[DFT-PBEsol] TaCoIr (Pmma): cell volume (Z = 4) = 165.7 Å³, volume per atom = 13.81 Å³
[DFT (r2SCAN)] SrCaAg (C2/m): cell volume = 409.7 Å³, number of atoms in the cell = 12